Simulation summary

Q: What does r2SCAN+rVV10 with HSE06 band edges give for the cubic BaF2(110)/monoclinic BaBiO3(111) heterojunction?
A: The valence band lineup (BaF2 measured from BaBiO3) is -4.91 eV and the conduction band lineup (BaF2 measured from BaBiO3) is 3.33 eV.

Task: estimate the r2SCAN+rVV10 with HSE06 band edges result for R-3m BaTiF6(01-12) on F-43m InP(110).
Answer: valence band lineup (BaTiF6 measured from InP) -5.34 eV and conduction band lineup (BaTiF6 measured from InP) -0.0867 eV

Task: estimate the r2SCAN with HSE06 band edges result for a F dopant on an O site in rhombohedral MgCdO2 (space group R-3m, #166).
Answer: E(1+/0) - E_VBM 2.92 eV and E_CBM - E(1+/0) 0.02 eV

Task: estimate the r²SCAN result for rhombohedral Ba4FeOs2O12 (space group R-3m, #166).
Answer: distance between the nearest osmium and oxygen atoms 1.84 Å, distance between the nearest iron and oxygen atoms 2.05 Å and distance between the nearest barium and oxygen atoms 2.77 Å